DFT results

| crystal | symmetry | functional | result |
|---|---|---|---|
| B1 K3 S3 | P2$_{1}$/c, monoclinic | r2SCAN+rVV10 and r2SCAN | hole Frohlich coupling 6.23; mean longitudinal polar phonon 25 meV |
| Ga1 Pd2 Sb1 Zr2 | I$\bar{4}$2d, tetragonal | r²SCAN | hole Frohlich coupling 0.234; hole polaron binding 6.2 meV; mean longitudinal polar phonon 27 meV |
| Au1 S3 Sc1 Sn1 | Pnma, orthorhombic | r²SCAN | hole Frohlich coupling 0.878; hole polaron binding 24 meV; hole polaron mass 0.59 m_e; mean longitudinal polar phonon 27 meV |
| LaYS3 | Pnma | r2SCAN+rVV10 and r2SCAN | hole Frohlich coupling 1.87; hole polaron binding 67 meV; hole polaron mass 0.96 m_e; mean longitudinal polar phonon 35 meV |